DFT results

Calculations on Rb2CeAcTe4 (P2/m) with r2SCAN+rVV10 yield a mean atoms-in-molecules (AIM) basin volume for Rb of 30.4 Å³, a mean atoms-in-molecules (AIM) basin volume for Ce of 23.5 Å³, a mean atoms-in-molecules (AIM) basin volume for Ac of 27.6 Å³ and a mean atoms-in-molecules (AIM) basin volume for Te of 54.8 Å³.

Calculations on Au2In3Sn (R3m) with DFT-r2SCAN yield a mean atoms-in-molecules (AIM) basin volume for Au of 26.3 Å³, a mean atoms-in-molecules (AIM) basin volume for In of 22.4 Å³ and a mean atoms-in-molecules (AIM) basin volume for Sn of 24.9 Å³.

With r2SCAN+rVV10, we obtain for Nb2PdSe6 (C2/m) a mean atoms-in-molecules (AIM) basin volume for Pd of 18.6 Å³, a mean atoms-in-molecules (AIM) basin volume for Nb of 13.0 Å³ and a mean atoms-in-molecules (AIM) basin volume for Se of 25.9 Å³.

With r2SCAN+rVV10, we obtain for Bi3Te4 (C2/m) a mean atoms-in-molecules (AIM) basin volume for Bi of 28.3 Å³ and a mean atoms-in-molecules (AIM) basin volume for Te of 42.9 Å³.

With r2SCAN+U, we obtain for cubic (NH4)2NaCrF6 (Fm-3m) a mean atoms-in-molecules (AIM) basin volume for Na of 8.4 Å³, a mean atoms-in-molecules (AIM) basin volume for Cr of 7.2 Å³, a mean atoms-in-molecules (AIM) basin volume for N of 14.6 Å³, a mean atoms-in-molecules (AIM) basin volume for H of 2.2 Å³ and a mean atoms-in-molecules (AIM) basin volume for F of 14.9 Å³.

Calculations on orthorhombic RaCu3O4 (radium copper oxide) (Cmmm) with r2SCAN+U yield a mean atoms-in-molecules (AIM) basin volume for Ra of 27.9 Å³, a mean atoms-in-molecules (AIM) basin volume for Cu of 13.7 Å³ and a mean atoms-in-molecules (AIM) basin volume for O of 14.4 Å³.

With DFT-r2SCAN, we obtain for rhombohedral intermetallic Sc3Ni8Ir (R3m) a mean atoms-in-molecules (AIM) basin volume for Sc of 10.2 Å³, a mean atoms-in-molecules (AIM) basin volume for Ni of 13.1 Å³ and a mean atoms-in-molecules (AIM) basin volume for Ir of 20.1 Å³.

With DFT-r2SCAN, we obtain for Ni4Pd5Cu (P4/mmm) a mean atoms-in-molecules (AIM) basin volume for Ni of 10.8 Å³, a mean atoms-in-molecules (AIM) basin volume for Pd of 15.1 Å³ and a mean atoms-in-molecules (AIM) basin volume for Cu of 11.1 Å³.

Calculations on monoclinic La3Rh2Ge4 (lanthanum rhodium germanide) (C2/m) with DFT-r2SCAN yield a mean atoms-in-molecules (AIM) basin volume for La of 22.4 Å³, a mean atoms-in-molecules (AIM) basin volume for Rh of 24.1 Å³ and a mean atoms-in-molecules (AIM) basin volume for Ge of 22.6 Å³.

Calculations on orthorhombic intermetallic Ti2AuZn6 (Cmmm) with DFT-r2SCAN yield a mean atoms-in-molecules (AIM) basin volume for Ti of 12.1 Å³, a mean atoms-in-molecules (AIM) basin volume for Au of 22.1 Å³ and a mean atoms-in-molecules (AIM) basin volume for Zn of 15.3 Å³.

With r2SCAN+rVV10, we obtain for monoclinic BiInS2 (bismuth indium sulfide) (P2_1/m) a mean atoms-in-molecules (AIM) basin volume for Bi of 26.9 Å³, a mean atoms-in-molecules (AIM) basin volume for In of 26.1 Å³ and a mean atoms-in-molecules (AIM) basin volume for S of 28.6 Å³.

With r2SCAN+rVV10, we obtain for monoclinic Cs2NaYBr6 (cesium sodium yttrium bromide) (P2_1/c) a mean atoms-in-molecules (AIM) basin volume for Cs of 40.5 Å³, a mean atoms-in-molecules (AIM) basin volume for Na of 8.9 Å³, a mean atoms-in-molecules (AIM) basin volume for Y of 14.4 Å³ and a mean atoms-in-molecules (AIM) basin volume for Br of 41.3 Å³.